Formula; Symmetry; Case; Method; Remark; Formation energy with the Fermi level at midgap [eV]
Mg2AsN3; Cmc2_1; vanadium atom occupying a magnesium lattice site, host decomposition products as atomic reservoirs; r2SCAN with HSE06 band edges; -; 2.56
CaMg2N2; P-3m1; interstitial Mg, in the growth that favours it most; r2SCAN with HSE06 band edges; further charges may be stable; 2.63
skutterudite IrP3; Im-3; phosphorus vacancy defect (Vac(P)), in the growth environment that most promotes this defect; r2SCAN with HSE06 band edges; -; 3.10
SiC; P6_3mc; carbon vacancy defect (Vac(C)), Wyckoff position 2a at (0, 0, 0.17), chemical potentials most favourable to the defect; r2SCAN with HSE06 band edges; further charges may be stable; 3.64
Mg2SnGeN4; Pmn2_1; aluminum atom occupying a tin lattice site (Al(Sn)), host decomposition products as atomic reservoirs; r2SCAN with HSE06 band edges; further charges may be stable; 1.25
YMgAlSe4; Imma; antisite yttrium on the magnesium sublattice (Y(Mg)), in the growth environment that most promotes this defect; r2SCAN+rVV10 with HSE06 band edges; Its formation energy is below zero at every Fermi level, so either the crystal takes up this defect in bulk, or a competing phase that would limit it isn't listed; -0.93
Sr2(NO3)(OH)3; P-62m; strontium vacancy defect (Vac(Sr)), host decomposition products as atomic reservoirs; r2SCAN with HSE06 band edges; -; 3.42
α-Ge; -; cadmium on a lattice site (Cd(Ge)), in the growth environment that most promotes this defect; r2SCAN with HSE06 band edges; further charges may be stable; 1.54
CaY2ZrO6; R3; magnesium atom occupying an yttrium lattice site (Mg(Y)), Wyckoff position 3a at (0, 0, 0.22), chemical potentials most favourable to the defect; r2SCAN with HSE06 band edges; -; 0.25
Sr(NO3)2; Pa-3; O vacancy, in equilibrium with the phases into which the crystal would decompose; r2SCAN with HSE06 band edges; -; 0.86
NaHf2(AsO4)3; R-3c; magnesium atom occupying a sodium lattice site (Mg(Na)), in the growth environment that most promotes this defect; r2SCAN with HSE06 band edges; -; 1.22
Ca4MgSi2N6; Fddd; hydrogen interstitial (H(i)), in the growth environment that most promotes this defect; r2SCAN with HSE06 band edges; -; 1.19